| Compound | Space group | Case | Method | Result |
|---|---|---|---|---|
| Ti0.5Hf0.5P2 | Pnma | random alloy | r2SCAN | mean nearest neighbour distances (Ti–P) 2.63 Å; mean nearest neighbour distances (Hf–P) 2.68 Å |
| (VxCr1−x)2O3 (x = 0.25) | R-3c | random substitutional alloy | r2SCAN+U | mean nearest neighbour distances (V–O) 2.02 Å; mean nearest neighbour distances (Cr–O) 2.00 Å |